Calculated properties

| compound | space group | theory | remark | orbital moment of the most magnetic element [μB] |
|---|---|---|---|---|
| GaMn2WB4 | Pmmm | r2SCAN | doubtful | 0.010 |